DFT results

RuBiTe (P2₁/c, #14) was studied in r2SCAN shifted to the HSE06 gap, where its static refractive index n(0) equals 4.71, its optical dielectric constant equals 22.2, its real part of the complex refractive index at 589 nm equals 5.11, its long-wavelength birefringence equals 0.330, its optical birefringence at 589 nm equals 1.363 and its direct optical absorption onset E_onset at 1 μm⁻¹ equals 1.06 eV.

Within r2SCAN shifted to the HSE06 gap, ZnFr₃H₅ (I4/mcm, #140) is found to have a static refractive index n(0) of 1.82, an optical dielectric constant of 3.31, a real part of the complex refractive index at 589 nm of 1.88, a long-wavelength birefringence of 0.017, an optical birefringence at 589 nm of 0.021 and an Abbe's number of 19.